| Compound | Case | observed | Method | Intrinsic resistivity at 300 K [micro-ohm cm] |
|---|---|---|---|---|
| bcc Ba | uniaxially strained by +2.4% along [111] | unstrained Ba (bcc, Im-3m): resistivity = 35.9 μΩ cm (293 K) | GGA-PBEsol | 30.9 |